DFT-r2SCAN predicts that BaNiGa (P213, #198) (remark: metallic, and in good metals electrons carry most of the heat) has a Pugh's ratio B/G of 3.98, a longitudinal speed of sound of 3.34 km/s, a sound velocity v_T (shear mode) of 1.45 km/s, an average speed of sound of 1.63 km/s, a Debye temp. of 167 K and a minimum lattice thermal conductivity of 0.41 W m-1 K-1.